Simulation summary

We ran r²SCAN on hexagonal SnCdSr (P6̄2m) and found that its total spin moment per formula unit is 0.00 μB.

When tetragonal Ru₄Hf₃Si (P4/mmm) is calculated with r²SCAN, the total spin moment per formula unit is 0.00 μB.

When cubic GaCuIrTa (F4̄3m) is calculated with r²SCAN, the total spin moment per formula unit is 0.00 μB.

When orthorhombic MnBAsO (Pmc2₁) is calculated with HSE06, the total spin moment per formula unit is 0.25 μB.